{"formula": "In₃Ga₃TeSe₅Cl₆", "sg": "P1", "xc": "HSE06 hybrid DFT", "magnetic moment [μB per formula unit]": 0.00}
{"formula": "TmRh3B2", "sg": "P6/mmm", "xc": "r2SCAN meta-GGA", "remark": "4f moments left out", "net moment [μB/formula unit]": 0.00}